γ-LiBO2, oxygen interstitial (O_i) / hybrid DFT (HSE06) / (2+/1+) thermodynamic transition level above the valence band edge 0.25 eV / (2+/1+) thermodynamic transition level below the conduction band edge 8.96 eV / (1+/0) thermodynamic transition level above the valence band edge 1.53 eV / (1+/0) thermodynamic transition level below the conduction band edge 7.69 eV / (0/2-) thermodynamic transition level above the valence band edge 4.99 eV / (0/2-) thermodynamic transition level below the conduction band edge 4.22 eV
B-Ta2O5 [C2/c], Nb on Ta's site / hybrid DFT (HSE06) / (0/1-) thermodynamic transition level above the valence band edge 4.15 eV / (0/1-) thermodynamic transition level below the conduction band edge 0.56 eV / (1-/2-) thermodynamic transition level above the valence band edge 4.62 eV / (1-/2-) thermodynamic transition level below the conduction band edge 0.09 eV